crystal  space group  system  theory  result
ordered Bi2S1.5Te1.5  Cm  (0001)-plane biaxial strain: +3%  PET-OMat-S+D3(BJ) (machine-learned potential)  energy relative to the unstrained structure 10.81 meV per atom; average in-plane stress (tensile positive) 1.916 GPa
RhZn2Al6  P-62m  -  r2SCAN  per-atom electron population of the occupied Rh(4d) states 8.5; DOS-weighted average of E − EF over occupied Rh 4d states -3.64 eV; per-atom electron population of the occupied Zn(3d) states 9.9; DOS-weighted average of E − EF over occupied Zn 3d states -8.06 eV; per-atom electron population of the occupied Al(3p) states 2.3; DOS-weighted average of E − EF over occupied Al 3p states -4.36 eV